Simulation summary

Compound & Space group & Case & Theory & Remark & Result \\
\hline
aluminium monoselenide & C2/m & - & r2SCAN+rVV10 & - & number of 3p electrons per aluminum atom in filled states 1.8; number of 4p electrons per selenium atom in filled states 4.5; VBM-referenced center of mass of the occupied Se 4p partial DOS -3.33 eV \\
CuPdBaSi & R3m & - & r²SCAN & - & ΔH$_{f}$ -0.5 eV per atom \\
SrRh2GeSi & I4mm, tetragonal & - & r²SCAN & metallic, and in good metals electrons carry most of the heat & Pugh ratio (K/G) 1.38; speed of longitudinal sound waves 5.02 km s⁻¹; transverse elastic wave velocity v$_{t}$ 3.05 km s⁻¹; Debye sound velocity v$_{D}$ 3.37 km s⁻¹; Debye characteristic temperature 379 K; glass limit of κ$_{lat}$ 0.88 W/m·K \\
Cs$_{2}$LiCmCl$_{6}$ & Fm$\bar{3}$m & - & HSE & - & computed smallest direct gap 6.10 eV; computed E$_{g}$^SOC 5.61 eV \\
TiScO$_{3}$ & R$\bar{3}$ & (0001) slab, top layer Sc, then 3 O, from the bulk band edges & r2SCAN+U & - & E$_{vac}$ − E$_{CBM}$ 4.2 eV \\
Au$_{2}$Mg$_{5}$Y & Immm & - & r²SCAN & - & ε$_{1}$ at 633 nm -15; ε″(633 nm) 17 \\
CaNi6In6 & Immm & - & r²SCAN & - & μ$_{0M}$ 0.032 T; spin polarization at E$_{F}$ 17 % \\
lithium niobite & P6$_{3}$/mmc & - & r2SCAN+rVV10 & - & ΔH$_{f}$ -2.7 eV per atom \\
β-Al1.25Ga0.75O3/β-Al1.5Ga0.5O3 on β-Al1.25Ga0.75O3(−201) & - & - & a dielectric-dependent hybrid+SOC & - & conduction band step from the first layer to the second layer 0.182 eV; computed E$_{g}$(first layer) 6.704 eV; computed E$_{g}$(second layer) 6.984 eV \\
VRbCl$_{6}$ & F$\bar{4}$3m & - & HSE & - & computed minimum direct band gap 2.082 eV \\
TlKSiSeS$_{2}$ & C2/m & - & r2SCAN+rVV10 & - & hull distance 9 meV/atom; cohesive energy (E$_{coh}$) 3.78 eV per atom; calculated density 4.18 g/cc; formation energy with SOC -0.932 eV per atom \\
Ga$_{2}$SrSb$_{2}$O$_{7}$ & R32 & - & r²SCAN & - & Kurtz–Perry effective second-harmonic generation coefficient d$_{KP}$ 2.05 pm/V; largest second-harmonic generation d coefficient for all-parallel polarisations 2.97 pm/V; Miller's rule coefficient Δ 0.142 pm/V \\